Computed values

Within r²SCAN, LaIr2 (space group Fd-3m) is found to have a unit cell volume (Z = 8) of 457.0 Å³.
V3CrO8 (space group Immm) was studied in GGA-PBE, where its unit cell volume equals 238.6 Å³ and its number of formula units Z equals 2.
Hf3Mo (space group Immm) was studied in LDA, where its unit cell volume equals 151.9 Å³ and its number of atoms in the cell equals 8.
Ti4C3N (space group I4/mmm) was studied in r²SCAN, where its unit cell volume (16 atoms) equals 159.2 Å³.
Ag4Cu (space group Immm) was studied in PET-MAD-S 1.6 (machine-learned potential), where its unit cell volume (10 atoms) equals 163.0 Å³.
InGa2BN4 (space group Cm) was studied in GGA-PBEsol, where its unit cell volume (Z = 2) equals 172.3 Å³ and its volume per atom equals 10.77 Å³.
Within GGA-PBE, Dy2GeTe (space group I41/amd) is found to have a unit cell volume of 440.3 Å³ and a number of atoms in the cell of 16.
Fe2Al (space group I4_1/amd) was studied in r²SCAN, where its unit cell volume equals 299.0 Å³ and its number of formula units Z equals 8.
V5B2Si T2 phase was studied in r²SCAN, where its unit cell volume equals 354.1 Å³ and its number of formula units Z equals 4.
tungsten diarsenide (WAs2) (space group C2/m) was studied in r²SCAN, where its unit cell volume equals 204.1 Å³ and its number of atoms in the cell equals 12.
Within r²SCAN, La5PtGe2 (space group Pbam) is found to have a unit cell volume (16 atoms) of 476.0 Å³ and a volume per atom of 29.75 Å³.
Within PBE+D3, CdCl2-type nickel diiodide is found to have a unit cell volume (hexagonal axes) of 248.1 Å³ and a number of atoms in the cell of 9.
Within GGA-PBEsol, CoPd5 (space group Cmmm) is found to have a unit cell volume of 167.9 Å³ and a number of formula units Z of 2.
Within GGA-PBEsol, InAlN2 (space group P3m1) is found to have a unit cell volume of 103.3 Å³, a number of formula units Z of 2 and a volume per atom of 12.91 Å³.
Within GGA-PBEsol, Ag7Cu (space group Fmmm) is found to have a unit cell volume (32 atoms) of 513.6 Å³ and a volume per atom of 16.05 Å³.
Ti3Zr2N5 (space group C2/m) was studied in GGA-PBEsol, where its unit cell volume equals 207.5 Å³ and its number of formula units Z equals 2.
Within r2SCAN, at 300 K with vibrations, rhombohedral praseodymium orthoaluminate is found to have a unit cell volume (hexagonal axes, 30 atoms) of 326.4 Å³ and a volume per atom of 10.88 Å³.
Within PET-OMAD-S (machine-learned potential), cooperite (platinum monosulfide) is found to have a unit cell volume (Z = 2) of 73.18 Å³ and a volume per atom of 18.29 Å³.
IrCd2 (space group Fm-3m) was studied in SCAN, where its unit cell volume (12 atoms) equals 249.1 Å³.
Hf2ZrC2N (space group C2/m) was studied in GGA-PBEsol, where its unit cell volume (24 atoms) equals 290.3 Å³.
TiInB (space group P-3m1) was studied in r²SCAN, where its unit cell volume (18 atoms) equals 268.7 Å³.
HfZrV6Ge4 (space group Amm2) was studied in r²SCAN, where its unit cell volume (24 atoms) equals 368.7 Å³ and its volume per atom equals 15.36 Å³.
Within r2SCAN+U, La12Ni8O27 (space group Cm) is found to have a unit cell volume of 1230 Å³, a number of formula units Z of 2 and a volume per atom of 13.09 Å³.
Within r²SCAN, InGaSeS (space group Pm) is found to have a unit cell volume of 239.9 Å³, a number of formula units Z of 2 and a volume per atom of 29.98 Å³.
CuScTi10O22 (space group C2/m) was studied in r2SCAN+U, where its unit cell volume equals 1618 Å³ and its number of atoms in the cell equals 136.
Within HSE, NaCu3ZrTe2S2 (space group Cmm2) is found to have a unit cell volume (Z = 2) of 435.8 Å³.
Within GGA-PBEsol, In4Al2As3P3 (space group P3m1) is found to have a unit cell volume (Z = 1) of 299.3 Å³.
Within r2SCAN+rVV10, K2Y3Te4 (space group P-3m1) is found to have a unit cell volume of 323.7 Å³ and a number of atoms in the cell of 9.
Within HSE, Al5Y (space group P4/mmm) is found to have a unit cell volume (6 atoms) of 115.2 Å³.
Within r²SCAN, UIrGa5 (space group P4/mmm) is found to have a unit cell volume (7 atoms) of 126.5 Å³.
Within PET-OMat-S (machine-learned potential), Ca2TiCrO6 (space group P4/mmm) is found to have a unit cell volume (10 atoms) of 114.2 Å³.
Within r2SCAN+D4, C2N2Se2 (space group P2_12_12) is found to have a unit cell volume of 241.7 Å³, a number of formula units Z of 2 and a volume per atom of 20.14 Å³.